Computed values

According to r2SCAN+U, MnF₃ (C2/c) has a density of 3.66 g/cm^3 and a formation energy ΔE_cp relative to the most competing phases of -91 meV per atom. Measurements on it find a density of 3.701 g/cm³ (monoclinic, VF3 type, powder, 291 K, X-ray diffraction). According to r2SCAN, Co₂NiBe₅ (I4/mmm) has a density of 5.49 g/cm^3, a cohesive energy (E_coh) of 4.41 eV per atom and a N(E_F) of 0.286 per eV per atom. According to r2SCAN+rVV10, ThMnSnN (P21/m) has a density of 8.21 g/cm^3, a formation energy ΔE_cp relative to the most competing phases of 51 meV per atom, a cohesive energy (E_coh) of 5.52 eV per atom and a N(E_F) of 0.35 per eV per atom. At the r2SCAN+U level, AgCrF₆ (P1̄) shows a density of 4.41 g/cm^3 and a formation energy ΔE_cp relative to the most competing phases of -28 meV per atom. At the r2SCAN level, LuCo₂Si₂ (I4/mmm) shows a density of 8.34 g/cm^3, a formation energy ΔE_cp relative to the most competing phases of -92 meV per atom, a cohesive energy (E_coh) of 5.37 eV per atom and a N(E_F) of 0.39 per eV per atom. According to r2SCAN, Pa₂TiN₃ (Immm) has a density of 11.14 g/cm^3, a formation energy ΔE_cp relative to the most competing phases of 159 meV per atom, a cohesive energy (E_coh) of 6.98 eV per atom and a N(E_F) of 0.80 per eV per atom. At the r2SCAN+rVV10 level, CuInTe2 (I-42d) shows a density of 6.04 g/cm^3, a formation energy ΔE_cp relative to the most competing phases of -27 meV per atom and a cohesive energy (E_coh) of 3.28 eV per atom. As measured, it has a density of 6.1 g/cm³ (chalcopyrite) and a cohesive energy of 2.78 eV per atom (mass spectrometry). According to r2SCAN, CsCl-type YCu has a density of 6.10 g/cm^3, a formation energy ΔE_cp relative to the most competing phases of 21 meV per atom, a cohesive energy (E_coh) of 4.23 eV per atom and a N(E_F) of 0.53 per eV per atom. According to r2SCAN, YbAuGe (P6₃/mmc) has a density of 11.61 g/cm^3, a formation energy ΔE_cp relative to the most competing phases of 44 meV per atom, a cohesive energy (E_coh) of 3.90 eV per atom and a N(E_F) of 0.89 per eV per atom. At the BEEF-vdW level, Y₂Ni₂Sn (Immm) shows a density of 6.74 g/cm^3 and a N(E_F) of 0.63 per eV per atom. According to r2SCAN, LuRu₂P₂ (I4/mmm) has a density of 9.64 g/cm^3, a formation energy ΔE_cp relative to the most competing phases of -11 meV per atom, a cohesive energy (E_coh) of 5.82 eV per atom and a N(E_F) of 0.35 per eV per atom. At the PBEsol level, fluorite-type LuH₂ (Fm3̄m) shows a density of 9.643 g/cm^3, a ⟨d_NN⟩ of 2.147 Å, a cell parameter a of 4.958 Å and an average of the 8 shortest interatomic distances from the Lu site of 2.147 Å. Experiment gives it a density of 9.22 g/cm³ (fluorite) and a = 5.033 Å (fluorite type). According to PBE, BeSO₄ (I4̄) has a density of 2.36 g/cm^3 and a cohesive energy (E_coh) of 5.03 eV per atom. Experimentally, it has a density of 2.44 g/cm³ (α, tetragonal). According to r2SCAN, MnFe3Rh4 (R-3m) has a density of 9.66 g/cm^3, a cohesive energy (E_coh) of 5.18 eV per atom and a N(E_F) of 0.39 per eV per atom. According to r2SCAN, CdTi(BO3)2 (P63/m) has a density of 4.50 g/cm^3 and a cohesive energy (E_coh) of 6.08 eV per atom. At the r2SCAN level, HBO₂ (P4₁) shows a density of 2.65 g/cm^3 and a cohesive energy (E_coh) of 5.44 eV per atom. In the lab, HBO2 (cubic, P-43n) shows a density of 2.487 g/cm³ (single crystal).